Calculated properties

Al₃BP₄ (Cm) by GGA-PBE => cell volume V (16 atoms) 295.0 Å³
Si₃Ge₂Sn (Imm2) by PET-OMat-S (machine-learned potential) => cell volume V 286.0 Å³, number of atoms in the cell 12
Ba3Zn5In2O11 (F-43m) by r²SCAN => cell volume V (Z = 8) 2382 Å³, volume per atom 14.18 Å³
Fe₂CoPt₅Ni₂ (P4mm) by PET-OMat-S (machine-learned potential) => cell volume V (Z = 1) 136.0 Å³, volume per atom 13.60 Å³
NiCuSn₂ (P3̄m1) by SevenNet-0 (machine-learned potential) => cell volume V (Z = 1) 73.16 Å³
Hg(SCN)₂ (C2/m) by r2SCAN+rVV10 => cell volume V (Z = 2) 267.7 Å³
GaAl₂H₉ (P3̄m1) by PET-OMat-S (machine-learned potential) => cell volume V (12 atoms) 123.8 Å³
Y₂Sc₂SnSiO (P4/nmm) by r²SCAN => cell volume V (Z = 2) 312.1 Å³
Ti₄WCo₅ (P4/mmm) by SevenNet-0 (machine-learned potential) => cell volume V 130.6 Å³, number of formula units Z 1, volume per atom 13.06 Å³
YAlCO (R3̄m) by optB86b-vdW => cell volume V (hexagonal axes) 320.4 Å³, number of atoms in the cell 24, volume per atom 13.35 Å³
rock-salt LaS (Fm3̄m) by GGA-PBE => cell volume V (8 atoms) 203.8 Å³
K₂YO₆Br (Fm3̄m) by vdW-DF-cx => cell volume V (Z = 4) 527.5 Å³